Computed values

YNi2Si3 (I4/mmm) | r²SCAN | net magnetic moment 0.00 μB/formula unit